CsRbAgSb (#40), -1.5% isotropic strain within the (001) plane | r²SCAN | calculated smallest valence-to-conduction band gap at the same k-point: 1.564 eV
X1-La2SiO5, native Si interstitial (Si_{i}) | HSE06 | (2+/4+) level relative to the valence band maximum: 3.58 eV | (2+/4+) level's depth below the conduction band minimum: 2.66 eV | (0/2+) level relative to the valence band maximum: 4.12 eV | (0/2+) level's depth below the conduction band minimum: 2.11 eV | (2−/0) level relative to the valence band maximum: 4.35 eV | (2−/0) level's depth below the conduction band minimum: 1.88 eV
MgMn2V4O12 (#5) | r2SCAN+U | volume per atom: 13.1 Å³ per atom
Ba3Cu3Sc4O12 (#140), (100) slab, outermost layer 2 O, subsurface Ba, from the bulk band edges | r²SCAN | surface EA: 3.59 eV
NbZrCN (#160), fixed VZrCN cell | PBEsol | D(E) averaged from about 0.2 eV below to about 0.2 eV above EF: 0.295 states/eV per atom | mean Fermi velocity ⟨vF⟩: 7.506 10⁵ m/s
PdSn4S3 (#6) | r2SCAN+rVV10 | Pd-4d N(EF) per eV per Pd atom: 0.16 | Sn-5s N(EF) per eV per Sn atom: 0.058 | Sn-5p N(EF) per eV per Sn atom: 0.15 | S-3p N(EF) per eV per S atom: 0.062
TaRh (P4/mmm) | BEEF-vdW | wavenumber of the lowest-lying optical phonon at the Brillouin zone centre (negative if imaginary): 134.1 cm-1
MoO3-II, calculated at 600 K | r2SCAN+rVV10 | 50% quantile of the κL-weighted phonon frequency distribution: 98 cm-1 | 90% quantile of the κL-weighted phonon frequency distribution: 824 cm-1